First-principles data

formula & space group & system & method & remark & result \\
\hline
Cd2Sn2SbP3 & C2 & Al on Sn's site & r²SCAN+rVV10 with HSE06 band edges & - & transition level above valence band (0/-1) 0.03 eV; transition level below conduction band (0/-1) 0.78 eV \\
chalcopyrite MgSnSb₂ & - & C-for-Sb substitution (C_Sb) & HSE06 & - & transition level above valence band (0/-1) 0.02 eV; transition level below conduction band (0/-1) 1.00 eV \\
amorphous Si₄₀N₄₀O₂₀ & - & electrons trapped by the film itself, averaged over sites & HSE06 & this method failed its lab check in oxides; a learned potential made the glass & transition level above valence band (0/-1) 3.75 eV; transition level below conduction band (0/-1) 0.93 eV; transition level above valence band (-1/-2) 3.22 eV; transition level below conduction band (-1/-2) 1.46 eV; transition level above valence band (0/-2) 3.49 eV; transition level below conduction band (0/-2) 1.20 eV \\
orthorhombic CsTmZnTe₃ & Cmcm, No. 63 & Cs on the Tm site (Cs_Tm) & HSE06 & further charges may be stable; 4f levels left out & transition level above valence band (-1/-2) 0.55 eV; transition level below conduction band (-1/-2) 1.54 eV \\
c-Si & - & F-Sn pair (Fᵢ–Sn_Si) & r2SCAN & - & transition level above valence band (+1/-1) 0.45 eV \\
Cd3BeS4 & P-43m & Li on Cd's site & r²SCAN with HSE06 band edges & - & transition level above valence band (0/-1) 0.50 eV; transition level below conduction band (0/-1) 2.25 eV \\
monoclinic Bi₆ZnO₇(PO₄)₂ & C2, No. 5 & Al-for-Zn substitution (Al_Zn) & HSE06 & further charges may be stable & transition level above valence band (+1/-1) 3.92 eV; transition level below conduction band (+1/-1) 0.14 eV \\
tetragonal Zn₂TeSe & I4̄2d, No. 122 & Te on the Zn site (Te_Zn) & HSE06 & - & transition level above valence band (+2/+1) 0.28 eV; transition level below conduction band (+2/+1) 2.01 eV; transition level above valence band (+1/0) 0.70 eV; transition level below conduction band (+1/0) 1.58 eV; transition level above valence band (0/-1) 1.68 eV; transition level below conduction band (0/-1) 0.61 eV \\
trigonal Bi₂In₄S₉ & P3̄c1, No. 165 & H at an interstitial site (Hᵢ) & r²SCAN with HSE06 band edges & - & transition level above valence band (+1/-1) 1.54 eV; transition level below conduction band (+1/-1) 0.41 eV \\
double perovskite Sr₂NdTaO₆ & - & Nd vacancy defect (Vac_Nd) & r²SCAN with HSE06 band edges & 4f levels left out & transition level above valence band (-2/-3) 1.40 eV; transition level below conduction band (-2/-3) 3.87 eV \\
bixbyite Y₂O₃ & - & vacancy-F pair (Vac_Y–F_O) & PBE0 & the host may rearrange around F_O–v_Y(+1) & transition level above valence band (+1/-2) 1.98 eV \\
monoclinic CoAs₂ & - & H at an interstitial site (Hᵢ) & r²SCAN with HSE06 band edges & - & transition level above valence band (+1/0) 0.27 eV; transition level below conduction band (+1/0) 0.01 eV \\
monoclinic In₆Se₇ & P2₁/m, No. 11 & Se vacancy defect (Vac_Se), 2e Wyckoff site, (x, y, z) = (0.16, 0.25, 0.49) & HSE06 & - & transition level above valence band (+2/+1) 0.29 eV; transition level below conduction band (+2/+1) 0.01 eV; transition level above valence band (+1/0) 0.31 eV; transition level below conduction band (+1/0) 0.00 eV \\
monoclinic BaV₂TeO₈ & P2₁/c, No. 14 & O vacancy defect (Va_O), 4e Wyckoff site, (x, y, z) = (0.37, 0.54, 0.95) & DD-RSH-CAM & - & transition level above valence band (+2/+1) 2.76 eV; transition level below conduction band (+2/+1) 2.48 eV \\
InSiSe3 & P-31m & P on Se's site & HSE06 & - & transition level above valence band (+1/0) 0.33 eV; transition level below conduction band (+1/0) 1.30 eV; transition level above valence band (0/-1) 0.59 eV; transition level below conduction band (0/-1) 1.04 eV \\
olivine-type Mg₂SnS₄ & - & S vacancy defect (Vac_S), Wyckoff position 8d at (0.17, 0.5, 0.24) & HSE06 & further charges may be stable & transition level above valence band (+2/0) 1.13 eV; transition level below conduction band (+2/0) 2.11 eV \\
β-B2O3 & Cmc21 & F on O's site, site 4a at 0 0.25 0.93 & HSE06 & further charges may be stable & transition level above valence band (+1/-1) 5.92 eV; transition level below conduction band (+1/-1) 4.72 eV \\
MgO & Fm-3m & B on Mg's site next to interstitial H & r2SCAN & at or just beyond a band edge in HSE06 & transition level above valence band (0/-2) 5.87 eV \\
wurtzite AlN & P6₃mc, No. 186 & N vacancy defect (Vac_N) & DD-RSH-CAM & - & transition level above valence band (0/-1) 5.45 eV; transition level below conduction band (0/-1) 1.02 eV; transition level above valence band (-1/-2) 6.09 eV; transition level below conduction band (-1/-2) 0.38 eV \\
monoclinic Sr₂CaTi₃O₉ & Pm, No. 6 & Ti vacancy defect (Vac_Ti), 2c lattice site at (0.5, 0.25, 0.01) in reduced coordinates & r²SCAN with HSE06 band edges & further charges may be stable & transition level above valence band (+2/0) 1.07 eV; transition level below conduction band (+2/0) 2.64 eV; transition level above valence band (0/-4) 1.36 eV; transition level below conduction band (0/-4) 2.34 eV \\
β-CaB₄O₇ & - & Li-for-Ca substitution (Li_Ca) & HSE06 & further charges may be stable & transition level above valence band (0/-1) 0.77 eV; transition level below conduction band (0/-1) 7.82 eV \\
rhombohedral Sb₂Te₃ & R3̄m, No. 166 & Mg-for-Sb substitution (Mg_Sb) & r²SCAN+rVV10 with HSE06 band edges & - & transition level above valence band (0/-1) 0.00 eV; transition level below conduction band (0/-1) 0.43 eV \\
hexagonal Na₃As & P6₃/mmc, No. 194 & Ca-for-Na substitution (Ca_Na), Wyckoff 4f, x = 1/3, y = 2/3, z = 0.58 & r²SCAN with HSE06 band edges & further charges may be stable & transition level above valence band (+1/0) 0.73 eV; transition level below conduction band (+1/0) 0.01 eV \\
cubic Zn₃BeTe₄ & P4̄3m, No. 215 & Al-for-Zn substitution (Al_Zn) & DD-RSH-CAM & - & transition level above valence band (+1/-1) 2.50 eV; transition level below conduction band (+1/-1) 0.65 eV \\
monoclinic Bi₂O₂(SO₄) & C2/c, No. 15 & Ni-for-Bi substitution (Ni_Bi) & r²SCAN with HSE06 band edges & further charges may be stable & transition level above valence band (+3/+1) 0.07 eV; transition level below conduction band (+3/+1) 3.96 eV; transition level above valence band (+1/0) 0.53 eV; transition level below conduction band (+1/0) 3.51 eV; transition level above valence band (0/-1) 1.22 eV; transition level below conduction band (0/-1) 2.82 eV \\
trigonal Sr₃P₆O₆N₈ & P3̄, No. 147 & native N interstitial (Nᵢ) & HSE06 & further charges may be stable & transition level above valence band (+3/+2) 0.42 eV; transition level below conduction band (+3/+2) 5.59 eV; transition level above valence band (+2/+1) 1.19 eV; transition level below conduction band (+2/+1) 4.82 eV; transition level above valence band (+1/-1) 1.76 eV; transition level below conduction band (+1/-1) 4.25 eV \\
monoclinic Ba₂GeAs₂ & P2₁/c, No. 14 & O-for-As substitution (O_As), 4e Wyckoff site, (x, y, z) = (0.24, 0.6, 0.66) & HSE06 & - & transition level above valence band (+1/-1) 0.51 eV; transition level below conduction band (+1/-1) 0.40 eV \\
monoclinic Ba₂GeTe₂Se₂ & P2₁/m, No. 11 & Se vacancy defect (Vac_Se) & HSE06 & further charges may be stable & transition level above valence band (+2/0) 0.44 eV; transition level below conduction band (+2/0) 1.11 eV \\
hexagonal GaN & - & Sc-P pair (Sc_Ga–P_N) & r2SCAN & - & transition level above valence band (+1/0) -0.04 eV \\
LuTaO4 & I41/a & interstitial Ta & HSE06 & further charges may be stable; From another starting structure this defect rearranged the whole cell, so a lower form exists, its energies are upper limits, and its levels may be wrong & transition level above valence band (+5/+3) 3.62 eV; transition level below conduction band (+5/+3) 2.39 eV; transition level above valence band (+3/+1) 3.98 eV; transition level below conduction band (+3/+1) 2.03 eV; transition level above valence band (+1/0) 4.87 eV; transition level below conduction band (+1/0) 1.13 eV \\
triclinic Na₂B₁₂I₁₂ & P1̄, No. 2 & I vacancy defect (Vac_I), 2i site at (0.33, 0.49, 0.24) & r²SCAN+rVV10 with HSE06 band edges & - & transition level above valence band (+1/0) 0.34 eV; transition level below conduction band (+1/0) 2.36 eV; transition level above valence band (0/-1) 2.68 eV; transition level below conduction band (0/-1) 0.02 eV \\
monoclinic Sr₄Bi₂O₉ & P2₁/c, No. 14 & Sr on the Bi site (Sr_Bi), Wyckoff 2b, (x, y, z) = (0.5, 0, 0) & r²SCAN with HSE06 band edges & further charges may be stable & transition level above valence band (-1/-3) 1.23 eV; transition level below conduction band (-1/-3) 1.13 eV \\